First-principles data

[r2SCAN+rVV10] Pb2Bi2O2S3 (C2/m): V/N = 22.4 Å3/atom
[optB88-vdW] nickel molybdenum oxide (NiMoO₄) (#63): electron band mass = 2.18 m₀
[r2SCAN] Mg4SiS6 (Cc): largest ωLO among the polar modes = 591 1/cm
[EAM (force field)] L21 TaNi₂Al, ε_biax = +1% in the (001) plane: E_strained − E_unstrained = 0.403 meV atom⁻¹, mean in-plane stress σ∥ (positive = tensile) = 0.522 GPa
[r2SCAN+U] barium neptunium vanadium oxide (BaNpVO₆) (#149): V/N = 15.9 Å3/atom
[r2SCAN+rVV10] CaSnSe2F (P4/nmm) (remark: metallic, and in good metals electrons carry most of the heat): Pugh ratio (K/G) = 1.99, vl = 4.07 km s⁻¹, transverse sound velocity = 2.23 km s⁻¹, average sound speed v_avg = 2.49 km s⁻¹, θ_Debye = 263 K, amorphous limit of the lattice thermal conductivity = 0.60 W/mK
[HSE06] zinc-blende GaAs, vacancy–Se complex (V_{As}–Se_{As}) (remark: Se_As–v_As(-2) can rearrange into a lower defect; Se_As–v_As can rearrange into a lower defect; v_As can rearrange into a lower defect): Eb (EF at the CBM, > 0 is attractive) = 0.73 eV
[r2SCAN+rVV10] Hg₂GeSiAs₄ (#82): D(EF) with spin-orbit interaction = 0.001 per eV per atom